DFT results

* InNbRh$_{2}$ (P4/mmm, no. 123): r²SCAN mean Bader charge (Rh) -0.88 e, mean Bader charge (Nb) 1.19 e, mean Bader charge (In) 0.56 e
* CaB$_{4}$ (P4/mbm, no. 127), (201) surface plane: r²SCAN work function 3.09 eV
* MoNpBaO$_{6}$ (C2, no. 5): r2SCAN+U nearest neighbours (Mo–O) 1.94 Å, nearest neighbours (Np–O) 2.04 Å, nearest neighbours (Ba–O) 2.70 Å
* Ga$_{2}$Sr$_{3}$P$_{4}$ (C2/c, no. 15), free holes: HSE06+SOC highest power factor over relaxation time (300 K) 3.1 ×10¹⁰ W/(m K² s), highest power factor over relaxation time (600 K) 8.3 ×10¹⁰ W/(m K² s), highest power factor over relaxation time (900 K) 15 ×10¹⁰ W/(m K² s)